Computed values

According to r²SCAN+rVV10 with HSE06 band edges, RuAl(110) on K-ended KMgF3(001) (cubic perovskite structure) (remark: the interface didn't stay intact) has an electron barrier of 4.13 eV.
At the r²SCAN+rVV10 with HSE06 band edges level, Im-3m Ta(110) on C2/c SrSiO3(11-1) (remark: this method failed a lab check: a barrier's change between two metals on one substrate) shows an electron barrier of 1.68 eV and a hole barrier of 4.78 eV.